Calculated properties

* Ba2GaNbO6 in Fm-3m: r2SCAN lowest q = 0 optical phonon frequency ν_opt (minus sign if imaginary) 130.9 cm⁻¹, average ε_∞ 4.712, static refractive index n(0) averaged over directions 2.171, birefringence (n_e − n_o) 0.000
* AgCNSe in Pnnm, orthorhombic: r2SCAN lowest q = 0 optical phonon frequency ν_opt (minus sign if imaginary) -65.93 cm⁻¹
* HgCdSn2Sb4 in I-4: r2SCAN lowest q = 0 optical phonon frequency ν_opt (minus sign if imaginary) 26.66 cm⁻¹
* SrO4I2 in Ccce, orthorhombic: HSE06+D3 lowest q = 0 optical phonon frequency ν_opt (minus sign if imaginary) 40.78 cm⁻¹
* NbWRu6Si4 in I4/mmm, tetragonal, under 6 GPa: PBEsol lowest q = 0 optical phonon frequency ν_opt (minus sign if imaginary) 77.54 cm⁻¹
* Ga3Al2BP6 in P3m1, trigonal: r2SCAN lowest q = 0 optical phonon frequency ν_opt (minus sign if imaginary) 58.02 cm⁻¹
* ScZrRuAu in P4mm, tetragonal: MACE-MPA-0 (machine-learned potential) lowest q = 0 optical phonon frequency ν_opt (minus sign if imaginary) 72.21 cm⁻¹
* chalcopyrite copper gallium telluride: HSE06 lowest q = 0 optical phonon frequency ν_opt (minus sign if imaginary) 57.57 cm⁻¹
* HfLu2Au in P4/mmm, tetragonal: PBEsol lowest q = 0 optical phonon frequency ν_opt (minus sign if imaginary) 74.36 cm⁻¹
* SrCaLa4In2N2 in I4/mmm, tetragonal, +3.6% axial strain along [110] at fixed cross-section: r2SCAN lowest q = 0 optical phonon frequency ν_opt (minus sign if imaginary) -121.5 cm⁻¹
* Hg6S5Se in C222, orthorhombic: Stillinger-Weber (force field) lowest q = 0 optical phonon frequency ν_opt (minus sign if imaginary) 60.74 cm⁻¹
* VNi2Ga in Fm-3m: N12 lowest q = 0 optical phonon frequency ν_opt (minus sign if imaginary) 142.6 cm⁻¹